{"compound": "VAu2", "space_group": "Cmcm", "method": "vdW-DF-cx", "energy of formation [eV per atom]": -0.04}
{"compound": "triclinic Sn2VO3(BO3)", "space_group": "P1, No. 1", "method": "r²SCAN+rVV10", "energy of formation [eV per atom]": -1.91}
{"compound": "spinel CdCr2O4", "method": "rVV10", "energy of formation [eV per atom]": -1.91}
{"compound": "MnSe2", "space_group": "R-3m", "method": "r²SCAN+rVV10", "energy of formation [eV per atom]": -0.68, "experiment": "MnSe2 (Pa-3): formation enthalpy -180.5 kJ/mol (298 K)"}
{"compound": "Co2CuAl", "space_group": "P4/mmm", "method": "mBEEF", "remark": "doubtful", "energy of formation [eV per atom]": -0.20}
{"compound": "orthorhombic TaMoRuCo5", "space_group": "Pmm2, No. 25", "method": "SevenNet-0 (machine-learned potential)", "energy of formation [eV per atom]": -0.11}
{"compound": "trigonal Pt2Pd3Si4", "space_group": "P3m1, No. 156", "method": "AM05", "remark": "doubtful: it includes the strain energy of another functional's geometry", "energy of formation [eV per atom]": -0.42}
{"compound": "orthorhombic Pt2CuAl", "space_group": "Pmmm, No. 47", "method": "SevenNet-0 (machine-learned potential)", "energy of formation [eV per atom]": -0.69}
{"compound": "orthorhombic Ba4AsBr5", "space_group": "Immm, No. 71", "method": "MACE-MPA-0 (machine-learned potential)", "energy of formation [eV per atom]": -2.08}
{"compound": "orthorhombic K8NaLi3As4", "space_group": "Imm2, No. 44", "method": "WC", "remark": "doubtful: it includes the strain energy of another functional's geometry", "energy of formation [eV per atom]": -0.49}
{"compound": "tetragonal MnZnGa", "space_group": "P4/nmm, No. 129", "method": "SevenNet-0 (machine-learned potential)", "energy of formation [eV per atom]": -0.02}
{"compound": "orthorhombic MgIn2SiN4", "space_group": "Pna21, No. 33", "method": "r²SCAN", "energy of formation [eV per atom]": -0.71}
{"compound": "Ba2AgCuAs2", "space_group": "P-6m2", "method": "r²SCAN", "energy of formation [eV per atom]": -0.91}
{"compound": "tetragonal LiAgCl2", "space_group": "I-42d, No. 122", "method": "r²SCAN", "energy of formation [eV per atom]": -1.33}
{"compound": "hexagonal HgPbTe2", "space_group": "P63mc, No. 186", "method": "GGA-PBEsol", "energy of formation [eV per atom]": -0.11}
{"compound": "orthorhombic Mg4RhSn2", "space_group": "Cmmm, No. 65", "method": "r²SCAN", "energy of formation [eV per atom]": -0.27}
{"compound": "tetragonal Sr3PbTe4", "space_group": "P4/mmm, No. 123", "method": "GGA-PBEsol", "energy of formation [eV per atom]": -1.39}
{"compound": "orthorhombic BaGe", "space_group": "P212121, No. 19", "method": "r²SCAN", "energy of formation [eV per atom]": -0.67}
{"compound": "LaFe2C2", "space_group": "I4/mmm", "method": "r²SCAN", "energy of formation [eV per atom]": -0.12}
{"compound": "trigonal Ni2Ga2Al", "space_group": "P-3m1, No. 164", "method": "GGA-PBEsol", "energy of formation [eV per atom]": -0.52}
{"compound": "CaCd2IrO6", "space_group": "P21/c", "method": "r²SCAN", "energy of formation [eV per atom]": -1.49}
{"compound": "orthorhombic Hf2ZrGeO8", "space_group": "Cmmm, No. 65", "method": "r²SCAN", "energy of formation [eV per atom]": -3.29}
{"compound": "rhombohedral LiRuS3", "space_group": "R-3, No. 148", "method": "HSE", "remark": "doubtful: it includes the strain energy of another functional's geometry", "energy of formation [eV per atom]": -0.40}
{"compound": "monoclinic TiW", "space_group": "P21/m, No. 11", "method": "r²SCAN", "energy of formation [eV per atom]": 0.04}
{"compound": "monoclinic CaAu6In2", "space_group": "C2/m, No. 12", "method": "r²SCAN", "energy of formation [eV per atom]": -0.35}
{"compound": "orthorhombic LaY2As3", "space_group": "Immm, No. 71", "method": "r²SCAN+rVV10", "energy of formation [eV per atom]": -1.81}
{"compound": "Mg4SiSn", "space_group": "P4/mmm", "method": "rVV10", "energy of formation [eV per atom]": -0.12}
{"compound": "Ba2Tb2Co4O11", "space_group": "P2", "method": "r²SCAN+U", "energy of formation [eV per atom]": -2.29}
{"compound": "orthorhombic Sc2NiAs", "space_group": "Amm2, No. 38", "method": "HSE", "energy of formation [eV per atom]": -1.05}
{"compound": "orthorhombic ordered Hf1.5Zr0.5Si", "space_group": "Fmm2, No. 42", "method": "r²SCAN", "energy of formation [eV per atom]": -0.80}
{"compound": "rhombohedral V3Ru3Os2CuGe", "space_group": "R3m, No. 160", "method": "r²SCAN", "energy of formation [eV per atom]": -0.25}
{"compound": "hexagonal Ti2Nb3Ru", "space_group": "P63/mmc, No. 194", "method": "r²SCAN", "energy of formation [eV per atom]": -0.06}